r2SCAN meta-GGA run on CaY2SnO6 (R3) finished: elastic constant C11 = 253 GPa, elastic constant C12 = 126 GPa, elastic constant C13 = 87.7 GPa, elastic constant C33 = 173 GPa, elastic constant C44 = 66.0 GPa, elastic constant C14 = 5.2 GPa
r2SCAN meta-GGA run on Nb5Bi (Cmmm) finished: elastic constant C44 = 65.1 GPa, elastic constant C55 = 67.5 GPa, elastic constant C66 = 6.1 GPa
r2SCAN meta-GGA run on Hf2Nb2Al3 (P6/mmm) finished: elastic constant C11 = 278 GPa, elastic constant C12 = 56.8 GPa, elastic constant C13 = 88.1 GPa, elastic constant C33 = 266 GPa, elastic constant C44 = 96.0 GPa
r2SCAN meta-GGA run on Sc4MgCu5 (P4/mmm) finished: elastic constant C11 = 128 GPa, elastic constant C12 = 69.7 GPa, elastic constant C13 = 68.8 GPa, elastic constant C33 = 133 GPa, elastic constant C44 = 52.4 GPa, elastic constant C66 = 59.2 GPa
r2SCAN meta-GGA run on PdPtCuAl (Pmmm) finished: elastic constant C44 = 104 GPa, elastic constant C55 = 108 GPa, elastic constant C66 = 109 GPa
r2SCAN+rVV10 run on Sn5TeS4 (C2/m) finished: elastic constant C46 = -18.7 GPa
r2SCAN meta-GGA run on LaZn2Al4 (Cmmm) finished: elastic constant C44 = 60.1 GPa, elastic constant C55 = 48.6 GPa, elastic constant C66 = 56.2 GPa
r2SCAN meta-GGA run on L21 AgAuZn2 finished: elastic constant C11 = 133 GPa, elastic constant C12 = 119 GPa, elastic constant C44 = 59.9 GPa
r2SCAN meta-GGA run on SrLaPd2In4 (Amm2) finished: elastic constant C44 = 16.5 GPa, elastic constant C55 = 27.8 GPa, elastic constant C66 = 54.2 GPa
r2SCAN+U and HSE06 run on NiAlS2 (I2_12_12_1) finished: elastic constant C11 = 124 GPa, elastic constant C12 = 69.6 GPa, elastic constant C13 = 52.4 GPa, elastic constant C22 = 101 GPa, elastic constant C23 = 70.2 GPa, elastic constant C33 = 140 GPa
r2SCAN meta-GGA run on Mg2HfPt (F-43m) finished: elastic constant C11 = 156 GPa, elastic constant C12 = 95.8 GPa, elastic constant C44 = 94.6 GPa
r2SCAN+U run on Y2CoRhO6 (P2_1/c) finished: elastic constant C46 = 6.3 GPa
r2SCAN+U run on Ca2CoTeO6 (P2_1/c) finished: elastic constant C44 = 91.7 GPa, elastic constant C55 = 70.8 GPa, elastic constant C66 = 55.1 GPa, elastic constant C15 = 4.7 GPa, elastic constant C25 = -3.1 GPa, elastic constant C35 = 6.9 GPa
r2SCAN+rVV10 run on Sr3Si2As4 (C2/c) finished: elastic constant C46 = -2.5 GPa
r2SCAN meta-GGA run on BaCa2In6O12 (P-6) finished: elastic constant C11 = 234 GPa, elastic constant C12 = 107 GPa, elastic constant C13 = 94.5 GPa, elastic constant C33 = 297 GPa, elastic constant C44 = 59.6 GPa
r2SCAN meta-GGA run on Cu2P3O10 (P2_1/m) finished: elastic constant C11 = 145 GPa, elastic constant C12 = 75.4 GPa, elastic constant C13 = 53.6 GPa, elastic constant C22 = 199 GPa, elastic constant C23 = 57.7 GPa, elastic constant C33 = 223 GPa
r2SCAN meta-GGA run on Cu2AlBSe4 (I-4) finished: elastic constant C16 = -0.6 GPa
r2SCAN meta-GGA run on La5YIn6 (Immm) finished: elastic constant C11 = 94.1 GPa, elastic constant C12 = 46.1 GPa, elastic constant C13 = 15.6 GPa, elastic constant C22 = 68.0 GPa, elastic constant C23 = 45.4 GPa, elastic constant C33 = 97.9 GPa
r2SCAN meta-GGA run on LaAu2Al2 (I4/mmm) finished: elastic constant C11 = 159 GPa, elastic constant C12 = 62.5 GPa, elastic constant C13 = 86.4 GPa, elastic constant C33 = 127 GPa, elastic constant C44 = 50.6 GPa, elastic constant C66 = 25.8 GPa
r2SCAN meta-GGA run on Mn2GaB2 (Cmmm) finished: elastic constant C44 = 117 GPa, elastic constant C55 = 128 GPa, elastic constant C66 = 144 GPa
r2SCAN meta-GGA run on Ag2HgSiS4 (Pmn2_1) finished: elastic constant C11 = 76.3 GPa, elastic constant C12 = 48.8 GPa, elastic constant C13 = 41.2 GPa, elastic constant C22 = 81.4 GPa, elastic constant C23 = 53.8 GPa, elastic constant C33 = 105 GPa
r2SCAN meta-GGA run on CuGaTeS (I2_12_12_1) finished: elastic constant C11 = 92.6 GPa, elastic constant C12 = 54.3 GPa, elastic constant C13 = 51.8 GPa, elastic constant C22 = 92.2 GPa, elastic constant C23 = 53.5 GPa, elastic constant C33 = 93.8 GPa
r2SCAN meta-GGA run on ScCu5Al7 (Imm2) finished: elastic constant C44 = 81.1 GPa, elastic constant C55 = 76.5 GPa, elastic constant C66 = 76.2 GPa
r2SCAN meta-GGA run on Ti6PdZn (Pm-3) finished: elastic constant C11 = 213 GPa, elastic constant C12 = 83.6 GPa, elastic constant C44 = 42.8 GPa